In4Ga2As3Sb3 (P1), neutral Ga on the Sb site (next to 1 Ga and 3 In), 36-site supercell, all Δμ = 0 relative to the elemental phases; LDA (remark: doubtful: it includes the strain energy of another functional's geometry); energy of formation 1.21 eV
TbCuSb2 (P4/nmm); r²SCAN; volumetric mass density 8.47 g/cc; decomposition energy ΔEd (compound minus competing phases) -5 meV atom⁻¹; density of states at the Fermi level 0.30 per eV per atom
Sr2Pt4Ge3As (P-4m2); r²SCAN; average partial charge on strontium by Bader partitioning 1.44 e; average partial charge on platinum by Bader partitioning -0.95 e; average partial charge on germanium by Bader partitioning 0.33 e; average partial charge on arsenic by Bader partitioning -0.06 e
Nb2PS10 (P21212), (0 1 0) facet, outermost layer S, subsurface 4 S, from the bulk band edges; r2SCAN+rVV10; VBM depth below vacuum 6.05 eV
CsSbSe2 (P21/c); r2SCAN+rVV10; Cs 5p PDOS per atom integrated over occupied states 6.0; occupied Cs 5p band centre relative to the VBM -8.20 eV; Sb 5s PDOS per atom integrated over occupied states 1.8; occupied Sb 5s band centre relative to the VBM -8.43 eV; Sb 5p PDOS per atom integrated over occupied states 2.6; Se 4p PDOS per atom integrated over occupied states 4.7
rutile GeO2 (P42/mnm), diffusion of interstitial O, path: the easiest; HSE06 on a learned potential's paths; migration energy ΔEm 0.33 eV
scandium antimonide (100)/tantalum phosphide (001) junction; r2SCAN+rVV10; shortest film–substrate distance 2.75 Å; work function of ScSb minus that of TaP -0.270 eV
BaSrCu2Se2F2 (P4mm), La substituting for Sr, under the most favorable growth conditions for the defect; r2SCAN with HSE06 band edges (remark: further charges may be stable); formation energy at the VBM for charge state +1 -0.28 eV
CoRu8 (I4/mmm); r²SCAN (remark: the magnetic order is undecided); largest atomic magnetic moment 1.90 μ_B; μ_0M_s 0.21 T; unsigned degree of spin polarisation at EF 17 %; energy of the lowest non-ferromagnetic order relative to the ferromagnetic state 3 meV per magnetic atom
Ba3V4O13 (C2/c), conduction electrons; r2SCAN with spin–orbit coupling (remark: The electrons are so heavy that they may hop rather than move in bands, which the calculation assumes); max. power factor/τ (T = 300 K) 1.7 ×10¹⁰ W/(m K² s); max. power factor/τ (T = 900 K) 0.84 ×10¹⁰ W/(m K² s)
thorium(IV) nitride (0001) deposited on strontium zinc oxide (001); r2SCAN+rVV10 with HSE06 band edges; Ev(Th3N4) - Ev(SrZnO2) 1.56 eV; Ec(Th3N4) - Ec(SrZnO2) -0.06 eV
C5H16Cl2MgO9P2 (P-1); r2SCAN+rVV10; bulk modulus K 15 GPa
Zr6CuSb2 (P-62m); r²SCAN; 450 nm reflectance 49 %; 550 nm reflectance 53 %; 633 nm reflectance 51 %; 650 nm reflectance 50 %
BaGaSi (P-6m2); r²SCAN; net magnetic moment μ 0.00 μB/atom
Ta2O5 (Cmmm), biaxially strained by +1% in the (001) plane; GGA-PBEsol (remark: without LO-TO splitting); ω_max(Γ) 811 cm⁻¹
Ag4Au2Ga (Cmmm); r²SCAN; imaginary dielectric function ε2 (interband only) at 0.5 eV 74; imaginary dielectric function ε2 (interband only) at 0.75 eV 62; imaginary dielectric function ε2 (interband only) at 1 eV 42; imaginary dielectric function ε2 (interband only) at 1.25 eV 33; imaginary dielectric function ε2 (interband only) at 1.5 eV 19; imaginary dielectric function ε2 (interband only) at 2 eV 11
CuBS2 (R3m); r²SCAN; volumetric mass density 4.32 g/cc; decomposition energy ΔEd (compound minus competing phases) 688 meV atom⁻¹; energy of cohesion 3.76 eV/atom; density of states at the Fermi level 0.18 per eV per atom
HfTi2Ni3PdAs4 (Pm), holes; r2SCAN with spin–orbit coupling (remark: The undoped crystal's own electrons and holes change the coefficient by 10 μV/K or more up to 10²⁰ per cm³ at 300 K, up to 10²¹ at 600 K and up to 10²¹ at 900 K, and the second set's often at heavier doping and lower temperature too. Those values, of which some even have their sign reversed, hang on the overlap, and on giving electrons and holes the same relaxation time. r2SCAN can close a real gap. HSE06 gives these bands no gap); absolute Seebeck coefficient S(T = 600 K) at doping level N = 1e+18 cm⁻³ -5 uV/K; absolute Seebeck coefficient S(T = 600 K) at doping level N = 1e+19 cm⁻³ -5 uV/K; absolute Seebeck coefficient S(T = 600 K) at doping level N = 1e+20 cm⁻³ 3 uV/K; absolute Seebeck coefficient S(T = 600 K) at doping level N = 1e+21 cm⁻³ 43 uV/K
CaGa2Se2Te2 (Cccm); GGA-PBEsol; volumetric mass density 5.108 g/cc; avg. NN distance rNN 2.595 Å; lattice parameter a 6.494 Å; cell parameter along the b axis 10.75 Å; lattice parameter c 11.04 Å; mean distance between the calcium site and the 8 closest atoms 3.222 Å
Pr2H2SeS (P-3m1); r²SCAN (remark: 4f levels left out); energy above hull (E_hull) 1 meV atom⁻¹; volumetric mass density 5.98 g/cc
iridium (001)/barium oxide (001) (rock salt structure); r2SCAN+rVV10 (remark: this method failed a lab check: a work of adhesion's change between two substrates); interface separation energy 1.38 J/m²; work of adhesion (capped at twice the metal surface energy) 1.38 J/m²; wetting angle θ 128 °
Y4BBr6 (C2/c); r2SCAN+rVV10; average partial charge on yttrium by Bader partitioning 1.79 e; average partial charge on boron by Bader partitioning -2.57 e; average partial charge on bromine by Bader partitioning -0.76 e
TaNbCu2Al2 (Amm2); r²SCAN; Ta 5d PDOS per atom integrated over occupied states 4.1; normalized first moment of the occupied Ta 5d projected density of states about EF -1.77 eV; Nb 4d PDOS per atom integrated over occupied states 4.4; normalized first moment of the occupied Nb 4d projected density of states about EF -1.59 eV; Cu 3d PDOS per atom integrated over occupied states 9.7; normalized first moment of the occupied Cu 3d projected density of states about EF -3.42 eV
MnO2 (P42/m), at 600 kelvin; r2SCAN+U; size of cubic forces relative to harmonic forces in per cent for classical thermal motion 18; 4ph percentage of the scattering rate of heat-carrying modes 6; Wigner coherence term as a percentage of total κL 2